Calculated properties

1. ordered K$_{0.5}$Na$_{0.5}$BeF$_3$ [C2/c]: r2SCAN+rVV10 unit cell volume (40 atoms) 479.2 Å³
2. Hf$_3$Fe$_2$Si$_3$ [Cmcm]: DFT-r2SCAN volume of the unit cell (32 atoms) 492.8 Å³, volume per atom 15.40 Å³
3. Ti$_4$MoWAl$_6$ [C2/m]: PET-OMat-S (machine-learned potential) conventional cell volume 379.9 Å³, number of formula units Z 2, volume per atom 15.83 Å³
4. Zn$_2$AsN$_3$ [Cmc2$_1$]: DFT-r2SCAN conventional cell volume 275.5 Å³, number of formula units Z 4
5. lithium nitrate [R$\bar{3}$c]: SevenNet-l3i5 (machine-learned potential) unit-cell volume (hexagonal axes) 301.2 Å³, number of formula units Z 6
6. Mg$_4$ZnCd$_2$O$_7$ [Cm]: DFT-r2SCAN volume of the conventional unit cell 296.1 Å³, number of formula units Z 2
7. SrCaPCl [P3m1]: PET-OMAD-S+D3(BJ) (machine-learned potential) cell volume 115.9 Å³, number of formula units Z 1, volume per atom 28.97 Å³
8. Er$_2$ZnGe$_3$ [Pnma]: DFT-r2SCAN unit-cell volume (24 atoms) 485.5 Å³, volume per atom 20.23 Å³
9. Li$_3$ScIrO$_6$ [C2]: DFT-r2SCAN unit cell volume 227.3 Å³, number of formula units Z 2
10. YAl$_2$Ga$_2$ [I4/mmm]: WC conventional cell volume 196.1 Å³, number of atoms in the cell 10
11. zincblende germanium carbide: AFQMC unit cell volume 95.48 Å³, number of atoms in the cell 8
12. spinel cobalt ferrite [Fd$\bar{3}$m]: r2SCAN+U volume of the unit cell 604.2 Å³, number of formula units Z 8